DFT results

Calculations on glassy B₆₆C₃₄ (mass density 2.868 g cm⁻³) with r2SCAN+rVV10 (remark: a learned potential made the glass) yield a Young's modulus of 506.404 GPa, an average number of nearest neighbors per atom of 5.130, a mean bond length ⟨d⟩ of 1.678 Å, an energy of formation ΔEf of 0.368 eV atom⁻¹ and a hydrostatic pressure of 18.837 GPa.
With DFT (r2SCAN), we obtain for V3Mn3Si2 in R32 a Young's modulus of 251 GPa.
Calculations on glassy C₆₉H₃₁ (mass density 2.540 g cm⁻³) with r2SCAN+rVV10 (remark: a learned potential made the glass) yield a Young's modulus of 414.913 GPa, an average number of nearest neighbors per atom of 3.622, a mean bond length ⟨d⟩ of 1.504 Å, an energy of formation ΔEf of 0.318 eV atom⁻¹ and a hydrostatic pressure of 16.728 GPa.
With r2SCAN+rVV10, we obtain for glassy C₈₇Si₁₃ (mass density 2.478 g cm⁻³) (remark: a learned potential made the glass) a Young's modulus of 269.111 GPa, an average number of nearest neighbors per atom of 3.330, a mean bond length ⟨d⟩ of 1.594 Å, an energy of formation ΔEf of 0.554 eV atom⁻¹ and a hydrostatic pressure of -1.013 GPa.